When LuAgTe2 (Cc) is calculated with r2SCAN+rVV10, the total spin moment is 0.00 μB per formula unit.